Seᵢ in Ag₃AuSe₂ (space group I4₁32) (in the growth environment that most promotes this defect) was studied in r2SCAN with HSE06 band edges (remark: further charges may be stable), where its defect formation energy at the valence band maximum (q = 0) equals 1.10 eV.